Simulation summary

DFT (PBEsol) gives Co2B3 (space group P6_3/mmc) an E_f of -0.2 eV atom⁻¹.
r²SCAN+rVV10 predicts that Rb4Ba2SnP4 (space group Cc) has a theoretical band gap Eg of 0.9 eV.
r2SCAN meta-GGA gives the gallium monoarsenide(100) surface (terminated by half a plane of Ga over As) an azimuthally averaged tensile surface stress of 0.1 N/m.
r²SCAN+rVV10 with HSE06 band edges gives a F(Te) center in ordered Cd0.5Zn0.5Te (space group Cm) (under growth conditions most conducive to the defect, on the 2a site at (0.68, 0, 0.53)) an E_form at the VBM (q = +1) of 0.65 eV, an E_form at the VBM (q = 0) of 1.98 eV and an E_form at the VBM (q = -1) of 2.52 eV.